Computed values

DFT-r2SCAN predicts that Mg₂Pd₃ [C2/m, #12] has a bulk modulus of 119 GPa.
r2SCAN+rVV10 gives C₆H₆Cl₂N₂OPd [P2₁/c, #14] a formation energy relative to the convex hull of 303 meV/atom, an atomisation energy per atom of 4.63 eV per atom and a density ρ of 2.34 g/cm^3.
DFT-HSE06 gives C₁₄H₉Cu₂N₅S₂ [P2₁, #4] a theoretical Eg^dir of 2.50 eV and a theoretical band gap with SOC of 2.36 eV.
HSEsol predicts that VCu₂ [Cmcm, #63] (on the lattice of VAu2) has a mean density of states in a window of roughly ±0.4 eV centred on EF of 0.282 states/eV per atom and a highest spin magnetic moment among all atomic sites of 2.738 Bohr magnetons.
Boltzmann equation in the hybrid HSE06 gives Li₂EuGeSe₄ [I4̄2m, #121] (temperature: 300) (remark: without scattering by spins) a HSE06-BTE ⟨κl⟩ at 300 K of 1.71 W/(m·K), a smallest principal value of the HSE06 BTE lattice thermal conductivity tensor at 300 K of 1.41 W/(m·K) and a lattice thermal conductivity anisotropy ratio κ_max/κ_min at 300 K (BTE, HSE06) of 1.32.
r2SCAN+rVV10 gives amorphous In45Ga28Ge27 oxide (remark: a learned potential made the glass; this method failed its lab check; its conductivities tend to be low) a κAF at 300 K of 0.734 W/(m·K) and a thermal diffusivity α at 300 K of 0.302 mm²/s.
r2SCAN+U gives the fluorite-type CoF₂ (331) surface (top layer F, then Co) a bulk CBM minus lowest unoccupied surface-state energy of 0.38 eV and an isotropic part of the surface stress tensor (positive for tension) of 2.3 N/m.
DFT-r2SCAN gives the CoPd₇ (101) surface [I4/mmm, #139] (top layer Pd, then Pd, Pd, Pd, Pd and Co) a workfunction of 4.88 eV.
DFT-r2SCAN predicts that La₂Cu₃AgGe₄ [P4̄m2, #115] has a maximum ρλ over the transport axes of 28.3 ×10⁻¹⁶ Ω m².
DFT-PBEsol gives MnMoIr₆ [P3̄m1, #164] (2 + 2 superlattice) a mean density of states in a window of roughly ±0.4 eV centred on EF of 0.811 states/eV per atom, a spin polarisation of the electronic states near the Fermi level of 38.03 % and a highest spin magnetic moment among all atomic sites of 2.516 Bohr magnetons.
DFT-r2SCAN gives Y4Rh3Ir [P4/mmm] a partial DOS of Y 4d states at EF per eV and Y atom of 0.21, a partial DOS of Rh 4d states at EF per eV and Rh atom of 0.39 and a partial DOS of Ir 5d states at EF per eV and Ir atom of 0.31.
r2SCAN+rVV10 predicts that CsLaHgI₆ [C2, #5] has a 5p-projected electron count per Cs site in the occupied bands of 6.0, a centre of gravity of the occupied Cs 5p states with respect to the top of the valence band of -7.31 eV, a 5d-projected electron count per La site in the occupied bands of 1.7, a 4f-projected electron count per La site in the occupied bands of 0.2, a centre of gravity of the occupied La 4f states with respect to the top of the valence band of -0.64 eV and a 5d-projected electron count per Hg site in the occupied bands of 10.
DFT-r2SCAN gives FePdTeO₆ [P4₂nm, #102] an abs(m_spin) on Fe (SOC) of 3.79 Bohr magnetons and an abs(m_spin) on Pd (SOC) of 0.48 Bohr magnetons.
r2SCAN with spin–orbit coupling gives mobile holes (h⁺) in MgTi₂O₅ [C2/c, #15] a thermopower at 300 K for a doping level of 1e+18 cm⁻³ of 691 μV/K, a thermopower at 300 K for a doping level of 1e+19 cm⁻³ of 493 μV/K, a thermopower at 300 K for a doping level of 1e+20 cm⁻³ of 299 μV/K and a thermopower at 300 K for a doping level of 1e+21 cm⁻³ of 138 μV/K.
DFT-r2SCAN predicts that NaCrTiS₄ [Cm, #8] (at 2.5 GPa) has a minimum optical phonon frequency ω_min at the Γ point (imaginary modes negative) of 40.71 cm⁻¹.
DFT-r2SCAN predicts that FeIn₂S₄ [I4̄, #82] (-1.5% biaxial strain in the (110) plane) has a net magnetization of 0.57 μB/atom.
r2SCAN+rVV10 shifted to the HSE06 gap gives NiSb₂Se₄ [C2/m, #12] a theoretical onset–gap separation (E_onset − E_gap) of 0.18 eV, a lowest photon energy with direct absorption coefficient α_dir ≥ 10 μm⁻¹ of 1.69 eV, a coefficient of direct absorption for 589 nm light of 27 per μm and an ideal solar cell efficiency for a 0.5 μm thick absorber with direct absorption only of 29.0 %.
DFT-r2SCAN predicts that the ZrTaC (111) surface [F4̄3m, #216] has a surface formation energy of 2.31 J/m2.
DFT-r2SCAN predicts that the Si(111)–CoSi interface, with segregated Be has an interface energy per unit area of 1.43 J/m2.
r2SCAN+U predicts that Np₂O₂Cl₅ [C2/m, #12] has a 3p-projected electron count per Cl site in the occupied bands of 5.3 and a mean energy of the filled chlorine 3p states measured from the Fermi level of -2.30 eV.
r2SCAN with spin–orbit coupling gives n-type carriers in LaB₂O₄Cl [P1̄, #2] (remark: The electrons are so heavy that they may hop rather than move in bands, which the calculation assumes) a thermopower at 300 K for a doping level of 1e+18 cm⁻³ of -874 μV/K, a thermopower at 300 K for a doping level of 1e+19 cm⁻³ of -676 μV/K, a thermopower at 300 K for a doping level of 1e+20 cm⁻³ of -478 μV/K and a thermopower at 300 K for a doping level of 1e+21 cm⁻³ of -278 μV/K.
DFT-r2SCAN predicts that La₃MgRh₈ [R3m, #160] has an E_form of -0.60 eV per atom.
DFT-r2SCAN predicts that a neutral vacancy on the Te sublattice in ordered In₀.₅Ga₀.₅Se₀.₇₅Te₀.₂₅ [Cm, #8] (48-atom cell, from the pure elements) (remark: doubtful: it includes the strain energy of another functional's geometry) has a formation energy E_f of 2.29 eV.
HISS+SOC gives ZnAu2Sn [Fm-3m] (on the lattice of MgAu2Sn) a theoretical VBM–CBM gap of 0.00 eV.